Calculated properties

AlMnSi (space group P4/nmm) | SevenNet-0 (machine-learned potential) | conventional cell volume: 83.37 Å³ | number of formula units Z: 2
Ba2Fe3O9Sr (space group P-3m1) | r2SCAN | conventional cell volume: 178.5 Å³ | number of atoms in the cell: 15
CaGa2PbPd (space group I4mm) | PET-OMat-S (machine-learned potential) | cell volume V: 228.9 Å³ | number of atoms in the cell: 10
Ba2ZnGe2OS6 (space group P-421m) | r2SCAN | conventional cell volume (24 atoms): 602.4 Å³
BeAl2SiO6 (space group Pnma) | r2SCAN | cell volume V: 320.4 Å³ | number of formula units Z: 4
Al2Ca4O11Si2 (space group C2) | r2SCAN+rVV10 | volume of the unit cell (38 atoms): 406.2 Å³
InMg32Rh31Si32 (space group Cm) | r2SCAN | volume of the conventional unit cell: 2964 Å³ | number of formula units Z: 2
PSY (space group Pnma) | PET-OMAD-S (machine-learned potential) | cell volume V (Z = 4): 226.9 Å³
cubic EuHfO3 | r2SCAN+rVV10 | cell volume V: 68.95 Å³ | number of atoms in the cell: 5 | volume per atom: 13.79 Å³
GaGeSe (space group R-3m) | vdW-DF-cx | volume of the unit cell (hexagonal axes): 435.6 Å³ | number of atoms in the cell: 18
Si2Ti2V (space group P4/mbm) | HSE06 | cell volume V: 142.5 Å³ | number of atoms in the cell: 10 | volume per atom: 14.25 Å³
beta-tin-type InSb (space group I-4m2) | r2SCAN+rVV10 | unit cell volume: 108.3 Å³ | number of formula units Z: 2
B2 AgSc | LDA | unit-cell volume (2 atoms): 37.19 Å³
HfO4S2Sr2Zr (space group I4/m) | MACE-MPA-0 (machine-learned potential) | unit-cell volume: 341.6 Å³ | number of formula units Z: 2
AlGa3N4 (space group R3m) | PBEsol | volume of the conventional unit cell (hexagonal axes): 267.4 Å³ | number of formula units Z: 3 | volume per atom: 11.14 Å³
Hg3MgS4 (space group P-43m) | r2SCAN+rVV10 | conventional cell volume: 199.0 Å³ | number of formula units Z: 1 | volume per atom: 24.87 Å³
tetragonal CsO4Tc | r2SCAN | unit cell volume: 510.7 Å³ | number of atoms in the cell: 24
Al2As3Ga3N2 (space group I-4m2) | PBEsol | unit cell volume (Z = 2): 343.4 Å³
O6Pb2RuSr (space group R-3) | SevenNet-l3i5 (machine-learned potential) | cell volume (hexagonal axes, 30 atoms): 466.0 Å³
F6K3Ni (space group C2/m) | r2SCAN+U | volume of the unit cell: 321.4 Å³ | number of atoms in the cell: 20
spinel MnS4Sc2 | r2SCAN+rVV10 | unit cell volume (Z = 8): 1180 Å³
Br12Ca7Hg5O6 (space group P2_1/m) | r2SCAN+rVV10 | volume of the conventional unit cell (Z = 2): 1484 Å³
Mn3Ga2O8 (space group C2/m) | HSEsol | unit cell volume (26 atoms): 287.0 Å³
F4La2SrTe2 (space group I4/mmm) | PET-OMat-S (machine-learned potential) | cell volume: 386.5 Å³ | number of formula units Z: 2 | volume per atom: 21.47 Å³
Ge4V5 (space group Pnma) | PBEsol | volume of the conventional unit cell (Z = 4): 498.6 Å³
AgLaO (space group P4/nmm) | LDA | cell volume (6 atoms): 119.1 Å³ | volume per atom: 19.85 Å³
beta-tin Si (space group I4_1/amd) | PBE+D3 | cell volume: 60.65 Å³ | number of atoms in the cell: 4
O8PbThV2 (space group I-4) | r2SCAN | conventional cell volume: 320.4 Å³ | number of formula units Z: 2 | volume per atom: 13.35 Å³
AlIr2Ti (space group Fm-3m) | rVV10 | unit cell volume (16 atoms): 237.1 Å³
Rb3Sc3Se2Te4 (space group C2/m) | r2SCAN | volume of the conventional unit cell (24 atoms): 770.5 Å³
IrMn4Pt3Sn4 (space group P-43m) | PET-OMat-S (machine-learned potential) | volume of the conventional unit cell (12 atoms): 238.2 Å³
Ba2NbZrO6 (space group P4/mmm) | MACE-MPA-0 (machine-learned potential) | unit cell volume (Z = 1): 148.7 Å³ | volume per atom: 14.87 Å³